First-principles data

| formula | symmetry | system | theory | result | measured |
|---|---|---|---|---|---|
| CaAg11Zn | C2/m, #12 | neutral missing calcium atom, Ca-rich | r2SCAN | unrelaxed defect formation energy 2.83 eV; change in total magnetic moment 0.0 μB | - |
| ordered inverse spinel MgGa2O4 | P4_122, #91 | hydrogen interstitial defect, in the growth that favours it most | r²SCAN with HSE06 band edges | formation energy with the Fermi level at midgap 0.80 eV | - |
| CaPtSbO6 | P-31c, #163 | - | r2SCAN | bare plasma frequency ωpl 1.20 eV; root-mean-square Fermi velocity 1.20 ×10⁵ m/s; interconnect figure of merit ρλ 43.6 ×10⁻¹⁶ Ω m²; minimum plasma energy ħω_p 1.18 eV; maximum plasma energy ħω_p 1.21 eV; figure of merit ρλ along the optimal transport axis 42.9 ×10⁻¹⁶ Ω m² | - |
| D03-ordered Fe3Al | - | - | PBE+D3 | total magnetic moment per atom 1.46 μB per atom | saturation moment per atom = 1.3 μB |
| Nd2O2(CN2) | P-3m1, #164 | at 300 K | r2SCAN | phonon thermal conductivity in the a direction inside one 100 nm grain 7.7 W/(m·K); intragranular κ_lat along the b axis (grain size 100 nm) 7.7 W/(m·K); lattice thermal conductivity κL of an individual 100 nm crystallite along the c axis 3.7 W/(m·K) | - |
| PaPuN2Se | I4mm, #107 | - | r2SCAN | theoretical minimum direct band gap 0.43 eV; theoretical E_gap with SO coupling 0.14 eV | - |
| FrK3Cl4 | Cmmm, #65 | radium substituting for potassium (site 1 of 2), 1 in 12 | r2SCAN | theoretical widest DOS gap near the Fermi level EF 5.095 eV; theoretical occupied-unoccupied gap 0.000 eV | - |
| NaHf2N3 | Cmcm, #63 | - | HSE06 | theoretical bandgap energy 1.62 eV | - |
| Li3AgPu2Se6 | C2/m, #12 | - | r2SCAN | convex hull distance ΔE_hull 26 meV/atom; cohesive energy (E_coh) 3.79 eV per atom; mass density 6.61 g cm⁻³; ΔHf (incl. SOC) -1.365 eV per atom | - |
| Zr3N4 | R-3m, #166 | - | r2SCAN | elastic stiffness constant C11 393 GPa; elastic stiffness constant C12 198 GPa; elastic stiffness constant C13 129 GPa; elastic stiffness constant C33 280 GPa; elastic stiffness constant C44 107 GPa; elastic stiffness constant C14 75.5 GPa | - |
| NdCuW2O8 | P-1, #2 | electrons as charge carriers | HSE06 | thermopower at 600 K for a doping level of 1e+18 cm⁻³ -681 uV/K; thermopower at 600 K for a doping level of 1e+19 cm⁻³ -483 uV/K; thermopower at 600 K for a doping level of 1e+20 cm⁻³ -287 uV/K; thermopower at 600 K for a doping level of 1e+21 cm⁻³ -112 uV/K | - |
| Ca2Fe2Ni15 | R-3m, #166 | - | r²SCAN + SOC | magnetic hardness parameter 0.81; upper limit of the energy product 107 kJ/m³; spin magnetisation 0.73 T | - |